DFT results

We ran r2SCAN+rVV10 with HSE06 band edges on P213 PdGa(100) on P63/mmc MgMoN2(0001) (remark: this method failed a lab check: a barrier's change between two metals on one substrate) and found that its n-type SBH is 1.46 eV and its p-type SBH is -0.184 eV.
When Pnma Ir2Si(010) on P3221 SiO2(10-10) is calculated with r2SCAN+rVV10 with HSE06 band edges (remark: this method failed a lab check: a barrier's change between two metals on one substrate), the n-type SBH is 3.86 eV and the p-type SBH is 4.00 eV.
We ran r2SCAN with HSE06 band edges on a scandium monoselenide contact on SiGe(110) (remark: this method failed its lab check) and found that its n-type SBH is 0.75 eV and its p-type SBH is 0.29 eV.
We ran r2SCAN+rVV10 with HSE06 band edges on rutile ruthenium dioxide (100) on top of hexagonal scandium oxysulfide (0001) (remark: this method failed a lab check: a barrier's change between two metals on one substrate) and found that its n-type SBH is 2.24 eV and its p-type SBH is 1.00 eV.
We ran r2SCAN+rVV10 with HSE06 band edges on P42/mnm RuO2(100) on I41/a CaZnF4(001) (remark: this method failed a lab check: a barrier's change between two metals on one substrate) and found that its n-type SBH is 3.11 eV and its p-type SBH is 4.72 eV.
When ErSi on Si(110), with segregated Zn is calculated with r2SCAN with HSE06 band edges (remark: this method failed its lab check; 4f levels left out), the n-type SBH is 0.41 eV and the p-type SBH is 0.71 eV.
We ran r2SCAN+rVV10 with HSE06 band edges on I4/mmm In(110) on 4H SiC(10-10), fit 2 (remark: this method failed a lab check: a barrier's change between two metals on one substrate) and found that its n-type SBH is 1.79 eV and its p-type SBH is 1.35 eV.
We ran r2SCAN on substitutional Zr on the Ti site at the C54-TiSi2(311)/Si(111) interface (1.3×10¹⁴ per cm²) (remark: an idealized interface; this method failed its lab check) and found that its n-type SBH is 0.29 eV and its p-type Schottky barrier height is 0.49 eV.
We ran r2SCAN with hybrid band edges on amorphous Lu0.9Ti0.1O1.55 on GaN (remark: a learned potential made the glass; this method failed a lab check: barrier for electrons) and found that its conduction-edge offset (insulator minus the semiconductor) is 1.41 eV.
When Sr on Ge(111) is calculated with r2SCAN with HSE06 band edges, the n-type SBH is 0.65 eV and the p-type SBH is 0.00 eV.
We ran r2SCAN+rVV10 with HSE06 band edges on fcc aluminum(110) on top of cubic lanthanum hafnate (110) (remark: this method failed a lab check: a barrier's change between two metals on one substrate) and found that its n-type SBH is 1.29 eV and its p-type SBH is 4.62 eV.
When the magnesium(10-10)–monolayer WSSe (S side down) interface is calculated with r2SCAN+rVV10 with HSE06 band edges (remark: this method failed a lab check: a barrier's change between two contacts, against spectra), the n-type SBH is 0.297 eV and the p-type SBH is 1.633 eV.
We ran r2SCAN with hybrid band edges on a-Tm0.8Nb0.2O1.7 on an indium phosphide substrate (remark: a learned potential made the glass; this method failed its lab check; 4f levels left out) and found that its conduction-edge offset (insulator minus the semiconductor) is 2.134 eV and its valence-edge offset (barrier for holes from the semiconductor into the insulator) is 1.851 eV.
When rhombohedral arsenic(0001) on top of cubic cadmium telluride (110) is calculated with r2SCAN+rVV10 with HSE06 band edges (remark: this method failed a lab check: a barrier's change between two metals on one substrate), the n-type SBH is 0.253 eV and the p-type SBH is 1.04 eV.
We ran r2SCAN with HSE06 band edges on a gadolinium monosilicide contact on c-BN(110) (remark: this method failed its lab check; 4f levels left out) and found that its n-type SBH is 2.20 eV and its p-type SBH is 3.58 eV.
When δ-NbN(100) on top of hexagonal silicon nitride (10-10) is calculated with r2SCAN+rVV10 with HSE06 band edges (remark: this method failed a lab check: a barrier's change between two metals on one substrate), the n-type SBH is 3.54 eV and the p-type SBH is 2.25 eV.
Experiment gives VSi2 on Si a Schottky barrier for electrons of 0.64 eV (n-type, polycrystalline contact, (111) and (100) faces, XPS). We ran r2SCAN with HSE06 band edges on a vanadium disilicide contact on silicon(110) (remark: this method failed its lab check) and found that its n-type SBH is 0.67 eV and its p-type SBH is 0.44 eV.
When a-Ga0.7Hf0.3O1.65 on a Si3Ge substrate is calculated with r2SCAN with hybrid band edges (remark: a learned potential made the glass; this method failed its lab check), the conduction-edge offset (insulator minus the semiconductor) is 0.221 eV and the valence-edge offset (barrier for holes from the semiconductor into the insulator) is 4.148 eV.
When the yttrium orthosilicate (001)–rhodium(001) interface is calculated with r2SCAN+rVV10 with HSE06 band edges, the n-type SBH is 3.68 eV.
When orthorhombic yttrium monosilicide (001) on top of tetragonal Sr2ZnN2(001), fit 2 is calculated with r2SCAN+rVV10 with HSE06 band edges (remark: this method failed a lab check: a barrier's change between two metals on one substrate), the n-type SBH is 0.143 eV and the p-type SBH is 1.48 eV.
When rhombohedral PtTe(0001) on top of rhombohedral gallium oxide (0001) is calculated with r2SCAN+rVV10 with HSE06 band edges (remark: this method failed a lab check: a barrier's change between two metals on one substrate), the n-type SBH is 2.10 eV and the p-type SBH is 2.54 eV.
We ran r2SCAN+rVV10 with HSE06 band edges on monolayer ZrS2 on ZrTe2 (remark: this method failed a lab check: a barrier's change between two contacts, against spectra) and found that its n-type SBH is 0.278 eV and its p-type SBH is 1.71 eV.
We ran r2SCAN with HSE06 band edges on a tungsten disilicide contact on silicon(100), with interfacial Zn (remark: this method failed its lab check) and found that its n-type SBH is 0.61 eV and its p-type SBH is 0.50 eV.
We ran r2SCAN+rVV10 with HSE06 band edges on body-centered tetragonal indium(101) on top of hexagonal molybdenum disulfide (0001) (remark: this method failed a lab check: a barrier's change between two metals on one substrate) and found that its n-type SBH is 0.389 eV and its p-type SBH is 1.06 eV.